| Compound | Space group | Functional | Result |
|---|---|---|---|
| Ba2Ag2Te2Se | C2/m | PET-OMat-S (machine-learned potential) | unit-cell volume 495.9 Å³; number of atoms in the cell 14 |
| Au4Ag4GaSn | C2, monoclinic | PET-MAD-S 1.6 (machine-learned potential) | unit-cell volume 359.9 Å³; number of atoms in the cell 20; volume per atom 17.99 Å³ |
| Ba2SiAs4 | I-42d, tetragonal | r2SCAN | unit-cell volume 814.0 Å³; number of atoms in the cell 28 |
| Ti10CdIn | C2/m | PBEsol | unit-cell volume 412.2 Å³; number of formula units Z 2 |
| YRhSb | Pnma, orthorhombic | r2SCAN | unit-cell volume (Z = 4) 254.4 Å³ |
| CuPd2O4 | Fd-3m | r2SCAN | unit-cell volume (56 atoms) 637.8 Å³ |
| VNO2F6 | Cmmm, orthorhombic | vdW-DF2 | unit-cell volume (Z = 2) 238.4 Å³ |
| 1T-zirconium disulphide | P-3m1, trigonal | LDA | unit-cell volume (3 atoms) 62.73 Å³ |
| LaMnSi2 | Cmcm, orthorhombic | PET-OMat-S (machine-learned potential) | unit-cell volume 297.0 Å³; number of formula units Z 4 |
| hexagonal close-packed yttrium | - | PBEsol | unit-cell volume 62.53 Å³; number of atoms in the cell 2 |
| La4Pd3Rh | P-1 | MACE-MPA-0 (machine-learned potential) | unit-cell volume (Z = 2) 408.9 Å³; volume per atom 25.56 Å³ |
| Mn2O3(OH) | Pmc2_1, orthorhombic | r2SCAN+U | unit-cell volume 130.3 Å³; number of formula units Z 2 |
| Ti2AgAl | P3m1, trigonal | r2SCAN+SOC | unit-cell volume (Z = 1) 67.12 Å³ |
| Ni2Pd3Au | Amm2, orthorhombic | r2SCAN | unit-cell volume 169.3 Å³; number of atoms in the cell 12 |
| Cs4AsH | C2/c, monoclinic | r2SCAN+rVV10 | unit-cell volume (Z = 4) 952.8 Å³ |
| Ga3AlSb4 | Cm, monoclinic | PBEsol | unit-cell volume (16 atoms) 458.8 Å³ |
| Ca2LaNbO6 | Fm-3m, cubic | PBEsol | unit-cell volume (Z = 4) 616.9 Å³; volume per atom 15.42 Å³ |
| Y3O3ICl2 | C2/m, monoclinic | r2SCAN+rVV10 | unit-cell volume (36 atoms) 763.2 Å³ |
| V2Be3B | P6_3/mmc, hexagonal | r2SCAN | unit-cell volume 106.7 Å³; number of atoms in the cell 12; volume per atom 8.890 Å³ |
| HgZnS2 | P3m1, trigonal | PBEsol | unit-cell volume 88.90 Å³; number of formula units Z 1 |
| Mg2Si | Pnma | r2SCAN | unit-cell volume 234.5 Å³; number of formula units Z 4 |
| YSc4Hf | Amm2, orthorhombic | PBEsol | unit-cell volume 290.9 Å³; number of formula units Z 2 |
| RbSc3Hf2N6 | P6_3/mmc, hexagonal | r2SCAN | unit-cell volume (Z = 2) 308.9 Å³ |
| CoCu3 | R-3m, rhombohedral | PBE | unit-cell volume (hexagonal axes, 12 atoms) 139.6 Å³; volume per atom 11.64 Å³ |
| rock salt yttrium(III) nitride | Fm-3m, cubic | PBE | unit-cell volume 118.0 Å³; number of atoms in the cell 8 |
| Sr2AlNbO6 | Fm-3m | LDA | unit-cell volume (40 atoms) 453.5 Å³; volume per atom 11.34 Å³ |
| Al7Si28BC28N8 | P3m1 | HSE06 | unit-cell volume 732.2 Å³; number of formula units Z 1 |
| ScSeS | P-1, triclinic | r2SCAN | unit-cell volume 128.8 Å³; number of formula units Z 2 |
| Li2YSi2 | I4/mmm | r2SCAN+rVV10 | unit-cell volume 179.5 Å³; number of atoms in the cell 10 |
| La4PdNi | P4/mcc, tetragonal | PBEsol | unit-cell volume (12 atoms) 318.1 Å³ |
| Sc5AsS4 | C2/m | r2SCAN+rVV10 | unit-cell volume (20 atoms) 361.6 Å³ |
| K2TlLi3I3Br3 | Cm, monoclinic | PET-MAD-S 1.6 (machine-learned potential) | unit-cell volume 747.5 Å³; number of atoms in the cell 24 |